{"compound": "non-crystalline 68.8HfO2–20.1ZrO2–5.8Y2O3–5.3TiO2 (mol%)", "method": "r2SCAN+rVV10", "remark": "a learned potential made the glass", "vibrational entropy S_vib at room temperature [k_B per atom]": 2.39, "zero-point energy [meV atom⁻¹]": 67.4}
{"compound": "a-Mn56Co31Hf13", "method": "r²SCAN", "remark": "a learned potential made the glass; some cells are partly ordered", "vibrational entropy S_vib at room temperature [k_B per atom]": 3.99, "zero-point energy [meV atom⁻¹]": 32.0}
{"compound": "a-Fe40Ni39Hf11B10", "method": "r²SCAN", "remark": "a learned potential made the glass", "vibrational entropy S_vib at room temperature [k_B per atom]": 3.55, "zero-point energy [meV atom⁻¹]": 40.1}
{"compound": "non-crystalline 67.8ZrO2–13Ta2O5–19.2GeO2 (mol%)", "method": "r2SCAN+rVV10", "remark": "a learned potential made the glass", "vibrational entropy S_vib at room temperature [k_B per atom]": 2.30, "zero-point energy [meV atom⁻¹]": 71.0}
{"compound": "a-Fe69B26Ta5", "method": "r²SCAN", "remark": "a learned potential made the glass", "vibrational entropy S_vib at room temperature [k_B per atom]": 2.89, "zero-point energy [meV atom⁻¹]": 52.0}
{"compound": "non-crystalline 81.7SnO2-13In2O3-5.3Ga2O3 (mol%)", "method": "r2SCAN+rVV10", "remark": "a learned potential made the glass", "vibrational entropy S_vib at room temperature [k_B per atom]": 2.42, "zero-point energy [meV atom⁻¹]": 67.5}
{"compound": "non-crystalline Si90N10 (2.432 g/cc)", "method": "r2SCAN+rVV10", "remark": "a learned potential made the glass", "vibrational entropy S_vib at room temperature [k_B per atom]": 2.31, "zero-point energy [meV atom⁻¹]": 65.5}
{"compound": "amorphous Sb33Ge32Te35", "method": "r2SCAN+rVV10", "remark": "a learned potential made the glass", "vibrational entropy S_vib at room temperature [k_B per atom]": 5.52, "zero-point energy [meV atom⁻¹]": 20.8}
{"compound": "amorphous Ge50Si11Se39", "method": "r2SCAN+rVV10", "remark": "a learned potential made the glass", "vibrational entropy S_vib at room temperature [k_B per atom]": 4.37, "zero-point energy [meV atom⁻¹]": 32.0}
{"compound": "non-crystalline 62.5ZnO–33.3SnO2–4.2Al2O3 (mol%)", "method": "r2SCAN+rVV10", "remark": "a learned potential made the glass", "vibrational entropy S_vib at room temperature [k_B per atom]": 2.56, "zero-point energy [meV atom⁻¹]": 64.6}
{"compound": "non-crystalline 37.6Al2O3–49.6HfO2–12.8Y2O3 (mol%)", "method": "r2SCAN+rVV10", "remark": "a learned potential made the glass", "vibrational entropy S_vib at room temperature [k_B per atom]": 2.07, "zero-point energy [meV atom⁻¹]": 77.2}
{"compound": "a-Fe76B12Hf12", "method": "r²SCAN", "remark": "a learned potential made the glass", "vibrational entropy S_vib at room temperature [k_B per atom]": 3.44, "zero-point energy [meV atom⁻¹]": 41.8}
{"compound": "non-crystalline 66.7SiO2–20K2O–10P2O5–3.3Na2O (mol%)", "method": "r2SCAN+rVV10", "remark": "a learned potential made the glass", "vibrational entropy S_vib at room temperature [k_B per atom]": 2.27, "zero-point energy [meV atom⁻¹]": 90.6}
{"compound": "non-crystalline Zr51B20Si15P14", "method": "r²SCAN", "remark": "a learned potential made the glass", "vibrational entropy S_vib at room temperature [k_B per atom]": 3.10, "zero-point energy [meV atom⁻¹]": 49.6}
{"compound": "non-crystalline Ge44As21Se35", "method": "r2SCAN+rVV10", "remark": "a learned potential made the glass", "vibrational entropy S_vib at room temperature [k_B per atom]": 4.61, "zero-point energy [meV atom⁻¹]": 28.2}
{"compound": "amorphous Hf78Zr22 oxide", "method": "r2SCAN+rVV10", "remark": "a learned potential made the glass", "vibrational entropy S_vib at room temperature [k_B per atom]": 2.39, "zero-point energy [meV atom⁻¹]": 67.8}
{"compound": "non-crystalline 76.5HfO2–23.5La2O3 (mol%)", "method": "r2SCAN+rVV10", "remark": "a learned potential made the glass", "vibrational entropy S_vib at room temperature [k_B per atom]": 2.74, "zero-point energy [meV atom⁻¹]": 60.4}
{"compound": "amorphous Si65N30O5 at 2.504 g/cm³", "method": "r2SCAN+rVV10", "remark": "a learned potential made the glass", "vibrational entropy S_vib at room temperature [k_B per atom]": 1.77, "zero-point energy [meV atom⁻¹]": 86.5}
{"compound": "non-crystalline La0.46Hf0.38Si0.16O1.615N0.103", "method": "r2SCAN+rVV10", "remark": "a learned potential made the glass", "vibrational entropy S_vib at room temperature [k_B per atom]": 2.66, "zero-point energy [meV atom⁻¹]": 65.8}
{"compound": "amorphous Ta80Hf13Sc7 oxide", "method": "r2SCAN+rVV10", "remark": "a learned potential made the glass", "vibrational entropy S_vib at room temperature [k_B per atom]": 2.44, "zero-point energy [meV atom⁻¹]": 71.2}
{"compound": "non-crystalline 78.8SnO2-15.2In2O3-6.1Ga2O3 (mol%)", "method": "r2SCAN+rVV10", "remark": "a learned potential made the glass", "vibrational entropy S_vib at room temperature [k_B per atom]": 2.42, "zero-point energy [meV atom⁻¹]": 67.3}
{"compound": "non-crystalline 73.2SiO2–23.7ZrO2–3.1P2O5 (mol%)", "method": "r2SCAN+rVV10", "remark": "a learned potential made the glass; the cells have voids", "vibrational entropy S_vib at room temperature [k_B per atom]": 1.88, "zero-point energy [meV atom⁻¹]": 96.5}
{"compound": "non-crystalline Zr0.85La0.15O1.172N0.502", "method": "r2SCAN+rVV10", "remark": "a learned potential made the glass", "vibrational entropy S_vib at room temperature [k_B per atom]": 2.42, "zero-point energy [meV atom⁻¹]": 65.3}
{"compound": "non-crystalline N43Si31H26 (2.112 g/cc)", "method": "r2SCAN+rVV10", "remark": "a learned potential made the glass", "vibrational entropy S_vib at room temperature [k_B per atom]": 1.175, "zero-point energy [meV atom⁻¹]": 153}